DFT results

r2SCAN, from the Fermi surface run on Y3AlO [No. 221] finished: mean plasma frequency = 3.97 eV
r²SCAN run on KSrPuF6 [No. 163] finished: nearest neighbours (Pu–F) = 2.30 Å, nearest neighbours (Sr–F) = 2.43 Å, nearest neighbours (K–F) = 2.68 Å
r²SCAN run on Pt3AuB [C2/m] finished: field gradient's asymmetry (B) = 0.28
r²SCAN run on Ca2InGaO5 [No. 36] finished: strongest infrared line = 358 cm-1, strongest infrared line's intensity = 857 km/mol, total infrared intensity = 5753 km/mol, highest polar longitudinal frequency = 733 cm-1
r²SCAN run on Zr6C2NS3 [No. 12] (remark: metallic, and in good metals electrons carry most of the heat) finished: bulk over shear modulus = 1.78, longitudinal sound speed = 6.89 km/s, transverse sound speed = 3.90 km/s, mean sound speed = 4.34 km/s, Debye temperature = 519 K, minimum lattice thermal conductivity = 1.3 W/(m K)
r²SCAN run on BaGeB2S6 [No. 1], at T = 300 K finished: median free path (heat carriers) = 59 nm, median speed (heat carriers) = 2.6 km/s, median lifetime (heat carriers) = 20 ps
r²SCAN run on Ni6RhPt5 [Immm] finished: magnetisation = 0.61 T, spin polarisation at Fermi level = -62 %
r²SCAN run on Y12Cu6In [Im-3] finished: field gradient Vzz (In) = 0.00 ×10²¹ V/m²